Simulation summary

Cd2WMoN4 (P-6m2)
functional: PBEsol+DMFT
electronic heat capacity coefficient γ: 1.632 mJ/(mol K²)

Y4NbV3Si4 (I-42m)
functional: PBEsol+DMFT
electronic heat capacity coefficient γ: 44.96 mJ/(mol K²)